DFT results

formula & theory & remark & result \\
\hline
a-Ge–As–Te–Se (28 at.% Ge, 31 at.% As, 16 at.% Te and 25 at.% Se) & r²SCAN+rVV10 & a learned potential made the glass & harmonic heat capacity (100 K) 0.207 J/(g K); harmonic heat capacity (150 K) 0.247 J/(g K); harmonic heat capacity (200 K) 0.267 J/(g K); harmonic heat capacity (250 K) 0.277 J/(g K); harmonic heat capacity (300 K) 0.283 J/(g K); harmonic heat capacity (400 K) 0.289 J/(g K) \\
amorphous Hf64La36 oxide & r²SCAN+rVV10 & a learned potential made the glass & harmonic heat capacity (500 K) 0.331 J/(g K); harmonic heat capacity (600 K) 0.340 J/(g K) \\
a-InGaHfO$_{x}$ (In:Ga:Hf = 54:37:9) & r²SCAN+rVV10 & a learned potential made the glass & harmonic heat capacity (100 K) 0.168 J/(g K); harmonic heat capacity (150 K) 0.246 J/(g K); harmonic heat capacity (200 K) 0.306 J/(g K); harmonic heat capacity (250 K) 0.350 J/(g K); harmonic heat capacity (300 K) 0.382 J/(g K); harmonic heat capacity (400 K) 0.423 J/(g K) \\
a-Si$_{0.64}$N$_{0.36}$:H (50 at.% H, mass density 1.859 g cm⁻³) & r²SCAN+rVV10 & a learned potential made the glass & harmonic heat capacity (100 K) 0.314 J/(g K); harmonic heat capacity (150 K) 0.491 J/(g K); harmonic heat capacity (200 K) 0.661 J/(g K); harmonic heat capacity (250 K) 0.821 J/(g K); harmonic heat capacity (300 K) 0.964 J/(g K); harmonic heat capacity (400 K) 1.19 J/(g K) \\
a-B$_{0.873}$N$_{0.127}$:H (21 at.% H, mass density 1.824 g cm⁻³) & r²SCAN+rVV10 & a learned potential made the glass; the alloy has partly unmixed & harmonic heat capacity (500 K) 1.82 J/(g K); harmonic heat capacity (600 K) 2.01 J/(g K) \\
a-HfYLaAlO$_{x}$ (Hf:Y:La:Al = 43:37:15:5) & r²SCAN+rVV10 & a learned potential made the glass & harmonic heat capacity (500 K) 0.386 J/(g K); harmonic heat capacity (600 K) 0.397 J/(g K) \\
amorphous C69H31 at 1.988 g/cm³ & r²SCAN+rVV10 & a learned potential made the glass & harmonic heat capacity (100 K) 0.191 J/(g K); harmonic heat capacity (150 K) 0.358 J/(g K); harmonic heat capacity (200 K) 0.538 J/(g K); harmonic heat capacity (250 K) 0.722 J/(g K); harmonic heat capacity (300 K) 0.905 J/(g K); harmonic heat capacity (400 K) 1.24 J/(g K) \\
a-Ge–Te–Se (47 at.% Ge, 36 at.% Te and 17 at.% Se) & r²SCAN+rVV10 & a learned potential made the glass & harmonic heat capacity (100 K) 0.202 J/(g K); harmonic heat capacity (150 K) 0.233 J/(g K); harmonic heat capacity (200 K) 0.246 J/(g K); harmonic heat capacity (250 K) 0.253 J/(g K); harmonic heat capacity (300 K) 0.257 J/(g K); harmonic heat capacity (400 K) 0.261 J/(g K) \\